Calculated properties

According to r²SCAN, orthorhombic LaAuS2 (#57) has a field gradient Vzz (La) of -5.81 ×10²¹ V/m², a field gradient's asymmetry (La) of 0.64, a quadrupole coupling size (La) of 29.0 MHz and a highest NQR line (La) of 5.94 MHz. According to r²SCAN, GaOF (P21/c) has a field gradient Vzz (Ga) of -6.11 ×10²¹ V/m², a field gradient's asymmetry (Ga) of 0.44, a quadrupole coupling size (Ga) of 25.3 MHz, a highest NQR line (Ga) of 13.0 MHz, a field gradient Vzz (O) of -9.27 ×10²¹ V/m² and a field gradient's asymmetry (O) of 0.49. According to r²SCAN, tetragonal Zr3Cu4Ge6 (#139) has a field gradient Vzz (Cu) of -1.31 ×10²¹ V/m², a field gradient's asymmetry (Cu) of 0.45, a quadrupole coupling size (Cu) of 6.96 MHz and a highest NQR line (Cu) of 3.59 MHz. According to r²SCAN, tetragonal Mg2Ir5SnSi2 (#127) has a field gradient Vzz (Si) of -2.87 ×10²¹ V/m² and a field gradient's asymmetry (Si) of 0.40. At the r²SCAN level, NaLiCd2Cl6 (R3) shows a field gradient Vzz (Na) of 0.22 ×10²¹ V/m², a field gradient's asymmetry (Na) of 0.00, a quadrupole coupling size (Na) of 0.564 MHz, a highest NQR line (Na) of 0.282 MHz, a field gradient Vzz (Li) of 0.011 ×10²¹ V/m² and a field gradient's asymmetry (Li) of 0.00. At the r²SCAN level, RbSbO2 (C2/c) shows a field gradient Vzz (Rb) of -5.57 ×10²¹ V/m², a field gradient's asymmetry (Rb) of 0.36, a quadrupole coupling size (Rb) of 18.0 MHz, a highest NQR line (Rb) of 9.18 MHz, a field gradient Vzz (Sb) of -38.2 ×10²¹ V/m² and a field gradient's asymmetry (Sb) of 0.58. At the r²SCAN level, tetragonal LaPt2Al2 (#129) shows a field gradient Vzz (La) of 6.30 ×10²¹ V/m², a field gradient's asymmetry (La) of 0.00, a quadrupole coupling size (La) of 31.4 MHz and a highest NQR line (La) of 6.73 MHz. According to r²SCAN, orthorhombic niobium subnitride (#58) has a field gradient Vzz (Nb) of -3.02 ×10²¹ V/m², a field gradient's asymmetry (Nb) of 0.12, a quadrupole coupling size (Nb) of 23.4 MHz, a highest NQR line (Nb) of 3.89 MHz, a field gradient Vzz (N) of 0.12 ×10²¹ V/m² and a field gradient's asymmetry (N) of 0.13. At the r²SCAN level, orthorhombic CaNi5Al7 (#44) shows a field gradient Vzz (Ca) of -0.53 ×10²¹ V/m², a field gradient's asymmetry (Ca) of 0.94, a quadrupole coupling size (Ca) of 0.521 MHz and a highest NQR line (Ca) of 0.101 MHz. At the r²SCAN level, orthorhombic Ag6InSb (#25) shows a field gradient Vzz (In) of 1.13 ×10²¹ V/m², a field gradient's asymmetry (In) of 0.64, a quadrupole coupling size (In) of 21.0 MHz, a highest NQR line (In) of 3.39 MHz, a field gradient Vzz (Sb) of -5.41 ×10²¹ V/m² and a field gradient's asymmetry (Sb) of 0.04. According to r²SCAN, trigonal BaAl2GeSi (#156) has a field gradient Vzz (Ba) of -6.01 ×10²¹ V/m², a field gradient's asymmetry (Ba) of 0.00, a quadrupole coupling size (Ba) of 34.3 MHz, a highest NQR line (Ba) of 17.2 MHz, a field gradient Vzz (Ge) of -0.29 ×10²¹ V/m² and a field gradient's asymmetry (Ge) of 0.00. According to r²SCAN, hexagonal Zr3NiIrCuAl3 (#174) has a field gradient Vzz (Zr) of 4.43 ×10²¹ V/m², a field gradient's asymmetry (Zr) of 0.09, a quadrupole coupling size (Zr) of 18.8 MHz, a highest NQR line (Zr) of 5.64 MHz, a field gradient Vzz (Ni) of 2.80 ×10²¹ V/m² and a field gradient's asymmetry (Ni) of 0.00. At the r²SCAN level, hexagonal Ta2V3Si (#194) shows a field gradient Vzz (Ta) of -9.46 ×10²¹ V/m², a field gradient's asymmetry (Ta) of 0.00, a quadrupole coupling size (Ta) of 725 MHz, a highest NQR line (Ta) of 155 MHz, a field gradient Vzz (V) of 1.04 ×10²¹ V/m² and a field gradient's asymmetry (V) of 0.95. According to r²SCAN, monoclinic AgB4O6F (#5) has a field gradient Vzz (Ag) of 8.26 ×10²¹ V/m², a field gradient's asymmetry (Ag) of 0.34, a field gradient Vzz (F) of 15.3 ×10²¹ V/m² and a field gradient's asymmetry (F) of 0.08. According to r²SCAN, orthorhombic Cs3CuSn4 (#59) has a field gradient Vzz (Cu) of -6.76 ×10²¹ V/m², a field gradient's asymmetry (Cu) of 0.12, a quadrupole coupling size (Cu) of 36.0 MHz and a highest NQR line (Cu) of 18.0 MHz. At the r²SCAN level, monoclinic Au2Ga (#11) shows a field gradient Vzz (Ga) of -4.24 ×10²¹ V/m², a field gradient's asymmetry (Ga) of 0.23, a quadrupole coupling size (Ga) of 17.5 MHz and a highest NQR line (Ga) of 8.85 MHz. At the r²SCAN level, orthorhombic YCuZn3 (#63) shows a field gradient Vzz (Y) of 4.86 ×10²¹ V/m², a field gradient's asymmetry (Y) of 0.02, a field gradient Vzz (Cu) of -1.12 ×10²¹ V/m², a field gradient's asymmetry (Cu) of 0.56, a quadrupole coupling size (Cu) of 5.98 MHz and a highest NQR line (Cu) of 3.14 MHz. At the r2SCAN+rVV10 level, orthorhombic Ca5Bi2As (#62) shows a field gradient Vzz (Bi) of 8.46 ×10²¹ V/m², a field gradient's asymmetry (Bi) of 0.88, a quadrupole coupling size (Bi) of 86.3 MHz, a highest NQR line (Bi) of 13.4 MHz, a field gradient Vzz (As) of 5.34 ×10²¹ V/m² and a field gradient's asymmetry (As) of 0.13. According to r2SCAN+rVV10, Cs2PdAt2Cl4 (I4/mmm) has a field gradient Vzz (Cl) of 19.5 ×10²¹ V/m², a field gradient's asymmetry (Cl) of 0.07, a quadrupole coupling size (Cl) of 38.6 MHz and a highest NQR line (Cl) of 19.3 MHz. According to r2SCAN+U, Ni2MnSbO6 (P1) has a field gradient Vzz (Mn) of -5.35 ×10²¹ V/m², a field gradient's asymmetry (Mn) of 0.16, a quadrupole coupling size (Mn) of 42.7 MHz, a highest NQR line (Mn) of 12.7 MHz, a field gradient Vzz (Sb) of -9.86 ×10²¹ V/m² and a field gradient's asymmetry (Sb) of 0.10. At the r²SCAN level, orthorhombic ZnGeAsP (#24) shows a field gradient Vzz (P) of -7.37 ×10²¹ V/m² and a field gradient's asymmetry (P) of 0.77. According to r²SCAN, cubic Tm3Rh4Ge13 (#223) has a field gradient Vzz (Rh) of 1.83 ×10²¹ V/m² and a field gradient's asymmetry (Rh) of 0.00. According to r²SCAN, antiperovskite Mn3IrN (#221) has a field gradient Vzz (Mn) of -3.70 ×10²¹ V/m², a field gradient's asymmetry (Mn) of 0.00, a quadrupole coupling size (Mn) of 29.5 MHz, a highest NQR line (Mn) of 8.85 MHz, a field gradient Vzz (N) of -0.12 ×10²¹ V/m² and a field gradient's asymmetry (N) of 0.00. At the r²SCAN level, Cu2Au3Ga (Cmmm) shows a field gradient Vzz (Ga) of 1.50 ×10²¹ V/m², a field gradient's asymmetry (Ga) of 0.21, a quadrupole coupling size (Ga) of 6.19 MHz and a highest NQR line (Ga) of 3.12 MHz. According to r2SCAN+rVV10, trigonal RbSrInCl6 (#163) has a field gradient Vzz (Rb) of -0.012 ×10²¹ V/m², a field gradient's asymmetry (Rb) of 0.00, a quadrupole coupling size (Rb) of 0.038 MHz, a highest NQR line (Rb) of 0.019 MHz, a field gradient Vzz (Sr) of 3.20 ×10²¹ V/m² and a field gradient's asymmetry (Sr) of 0.00. According to r²SCAN, orthorhombic Sc2Zn (#62) has a field gradient Vzz (Zn) of -2.74 ×10²¹ V/m², a field gradient's asymmetry (Zn) of 0.89, a quadrupole coupling size (Zn) of 8.07 MHz and a highest NQR line (Zn) of 2.17 MHz. At the r²SCAN level, Rh2SnP (P21/c) shows a field gradient Vzz (Sn) of 11.1 ×10²¹ V/m², a field gradient's asymmetry (Sn) of 0.90, a field gradient Vzz (P) of -3.94 ×10²¹ V/m² and a field gradient's asymmetry (P) of 0.44. At the r2SCAN+rVV10 level, monoclinic Rb2Cd2PdBr8 (#12) shows a field gradient Vzz (Rb) of -2.22 ×10²¹ V/m², a field gradient's asymmetry (Rb) of 0.07, a quadrupole coupling size (Rb) of 7.18 MHz, a highest NQR line (Rb) of 3.59 MHz, a field gradient Vzz (Cd) of -15.6 ×10²¹ V/m² and a field gradient's asymmetry (Cd) of 0.82. At the r²SCAN level, tetragonal Mg2Rh9Ir (#123) shows a field gradient Vzz (Mg) of 0.15 ×10²¹ V/m², a field gradient's asymmetry (Mg) of 0.00, a quadrupole coupling size (Mg) of 0.731 MHz and a highest NQR line (Mg) of 0.219 MHz. At the r2SCAN+rVV10 level, rhombohedral Tl2HgSn3Br8 (#160) shows a field gradient Vzz (Sn) of -4.17 ×10²¹ V/m² and a field gradient's asymmetry (Sn) of 0.79. At the r²SCAN level, orthorhombic MgAuGa2 (#63) shows a field gradient Vzz (Mg) of 1.88 ×10²¹ V/m², a field gradient's asymmetry (Mg) of 0.86, a quadrupole coupling size (Mg) of 9.06 MHz, a highest NQR line (Mg) of 2.45 MHz, a field gradient Vzz (Ga) of 1.20 ×10²¹ V/m² and a field gradient's asymmetry (Ga) of 0.52. According to r²SCAN, tetragonal TiCr2Ni9 (#123) has a field gradient Vzz (Ti) of -0.06 ×10²¹ V/m², a field gradient's asymmetry (Ti) of 0.00, a quadrupole coupling size (Ti) of 0.368 MHz, a highest NQR line (Ti) of 0.079 MHz, a field gradient Vzz (Cr) of -0.06 ×10²¹ V/m² and a field gradient's asymmetry (Cr) of 0.00.